With r²SCAN, we obtain for V4C [I4_1/amd, tetragonal] a number of interstitial electrons per formula unit of 0.03.
With r²SCAN, we obtain for Sc4PdAl [F-43m] a number of interstitial electrons per formula unit of 0.24.
Calculations on Y2La3Sb3 [P6_3/mcm, hexagonal] with r2SCAN+rVV10 yield a number of interstitial electrons per formula unit of 0.28.
Calculations on Be2Cu [Fd-3m, cubic] with r²SCAN yield a number of interstitial electrons per formula unit of 2.14.
Calculations on Mg6Sr2Si3 [P-62m, hexagonal] with r²SCAN yield a number of interstitial electrons per formula unit of 1.38.
Calculations on PdZrSc4 [P4/mmm, tetragonal] with r²SCAN yield a number of interstitial electrons per formula unit of 0.22.
With r²SCAN, we obtain for LaCa8 [I4/mmm, tetragonal] a number of interstitial electrons per formula unit of 0.36.
Calculations on LaBa2F6 [Immm, orthorhombic] with r²SCAN yield a number of interstitial electrons per formula unit of 0.24.
Calculations on Al2Sc6C [Fm-3m, cubic] with r²SCAN yield a number of interstitial electrons per formula unit of 0.71.
Calculations on Pt2Sc5Sb [I4/mcm, tetragonal] with r²SCAN yield a number of interstitial electrons per formula unit of 0.19.
With r2SCAN+rVV10, we obtain for La6P5 [C2/m, monoclinic] a number of interstitial electrons per formula unit of 0.20.
Calculations on AlZr5 [P4/mmm, tetragonal] with r²SCAN yield a number of interstitial electrons per formula unit of 0.07.